Simulation summary

| formula | space group | theory | magnetic moment [μB per atom] |
|---|---|---|---|
| hexagonal ScGaO3 | No. 185 | r2SCAN+rVV10 | 0.0 |
| GdZn2Si2 | I4/mmm | PBEsol | 1.4 |